{"formula": "TaRuB", "sg": "Pmma", "xc": "DFT-r2SCAN", "C44 [GPa]": 216, "C55 [GPa]": 195, "C66 [GPa]": 204}
{"formula": "Tm₆SeO₁₂", "sg": "R3̄, No. 148", "xc": "DFT-r2SCAN", "remark": "4f levels left out", "convex hull distance ΔE_hull [meV per atom]": 0.0, "density ρ [g/cm3]": 9.00}
{"formula": "Ta3Te2", "sg": "I4/mmm", "xc": "first-order quasi-harmonic phonons in HSE06+D3 (with r²SCAN's k-mesh correction)", "Reuss bound on the bulk modulus at 300 K calculated with the HSE06 hybrid functional [GPa]": 85.6, "mean atomic volume at 300 K from the HSE06 hybrid functional with lattice vibrations included [A^3/atom]": 20.70, "absolute ratio of negative- to positive-Grüneisen mode contributions to thermal expansion at 300 K (HSE06) [%]": 0.00}
{"formula": "Rb₂KCu₃As₂", "sg": "R3̄m, No. 166", "xc": "MACE-MPA-0 (machine-learned potential)", "ΔEf [eV per atom]": -0.27}
{"formula": "CdCoP2O7", "sg": "P1", "xc": "r²SCAN+U", "AFM ordering temperature (TN) [K]": 5.2, "MFA critical temperature Tc [K]": 8.0, "Weiss temperature [K]": -7.9, "magnon energy bandwidth [meV]": 1.4, "fastest spin-wave speed [km/s]": 1.1, "smallest spin wave velocity [km/s]": 0.20}
{"formula": "CsNaThF₆", "sg": "P3̄, No. 147", "xc": "DFT-r2SCAN", "convex hull distance ΔE_hull [meV per atom]": 0.0, "E_coh per atom [eV per atom]": 5.30, "density ρ [g/cm3]": 5.46, "formation energy with SOC [eV per atom]": -3.862}
{"formula": "γ-FeSi₂", "case": "under biaxial strain of +3.6% in the (001) plane", "xc": "GW (G0W0 from PBEsol)", "density of states within about 0.2 eV of the Fermi energy [states/eV per atom]": 0.936, "average band velocity magnitude at EF [10⁵ m/s]": 3.846}
{"formula": "GdMg2", "sg": "Fd-3m", "xc": "DFT-r2SCAN", "ΔEf [eV per atom]": -0.11}
{"formula": "InS", "sg": "P6₃/mmc, No. 194", "case": "gap: HSE06, wavelength: 589, thickness: 500", "xc": "r²SCAN with spin-orbit coupling, by independent particles and with the shift to HSE06's gap, where absorption reaches 1 per μm", "photon energy at which the absorption coefficient reaches 1 μm⁻¹ with spin-orbit coupling [eV]": 1.73}
{"formula": "Zr₂Al₃", "sg": "Fdd2, No. 43", "xc": "DFT-r2SCAN", "C11 [GPa]": 246, "C12 [GPa]": 55.2, "C13 [GPa]": 49.3, "C22 [GPa]": 211, "C23 [GPa]": 75.6, "C33 [GPa]": 220}
{"formula": "V₄Mn₅Si", "sg": "P4/mmm, No. 123", "xc": "DFT-r2SCAN", "average QTAIM charge of V [e]": 0.61, "average QTAIM charge of Mn [e]": -0.39, "average QTAIM charge of Si [e]": -0.48}
{"formula": "SrYAgS₃", "sg": "Pnma, No. 62", "xc": "DFT-r2SCAN", "convex hull distance ΔE_hull [meV per atom]": 25, "E_coh per atom [eV per atom]": 4.80, "density ρ [g/cm3]": 4.48}
{"formula": "FeB-type YNi", "case": "ISPIN = 1", "xc": "DFT-r2SCAN", "ΔEf [eV per atom]": -0.39}
{"formula": "Hf₂RuAl₃", "sg": "R3̄m, No. 166", "case": "Ru-99 Mossbauer data", "xc": "DFT-r2SCAN", "Ru isomer shift relative to Ru metal [mm/s]": -0.18, "e²qQ for Ru [mm/s]": 0.32, "EFG Vzz (Ru) [×10²¹ V/m²]": 4.18, "Ru-site field-gradient asymmetry parameter": 0.00}
{"formula": "K3PdCl5", "sg": "P4/mbm", "xc": "r²SCAN+rVV10", "potassium 3p occupation number per atom": 6.0, "normalized first moment of the occupied K 3p projected density of states about the VBM [eV]": -12.05, "palladium 4d occupation number per atom": 8.8, "normalized first moment of the occupied Pd 4d projected density of states about the VBM [eV]": -1.68, "chlorine 3p occupation number per atom": 5.6, "normalized first moment of the occupied Cl 3p projected density of states about the VBM [eV]": -2.00}
{"formula": "YO2", "sg": "P-1", "xc": "DFT-r2SCAN", "C45 [GPa]": 5.2, "C46 [GPa]": 8.1, "C56 [GPa]": 12.1}